| compound | space group | functional | frequency of the lowest Γ-point optical mode (negative values denote imaginary frequencies) [cm⁻¹] |
|---|---|---|---|
| Ag3Pt | I4/mmm | PET-MAD-S 1.6 (machine-learned potential) | 106.1 |